Computed values

| Crystal | Symmetry | Method | Phonon energy below which half of the resistivity at 77 K lies [meV] |
|---|---|---|---|
| tetragonal Ba1 Pd1 Sn3 | I4mm | DFT (r2SCAN) | 9.5 |
| CeMg2Si2-type BaPd2As2 | - | DFT (r2SCAN) | 7.7 |
| orthorhombic Nb1 P1 Zr1 | Pnma | DFT (r2SCAN) | 21 |
| Ba2Nb5O9 | P4/mmm | DFT (r2SCAN) | 23 |
| tetragonal Ca1 Pt1 Si3 | I4mm | DFT (r2SCAN) | 16 |
| SrAg2Si2 | I4/mmm | DFT (r2SCAN) | 11 |
| hexagonal ordered Nb2In0.5Al0.5C | P-6m2 | DFT (r2SCAN) | 21 |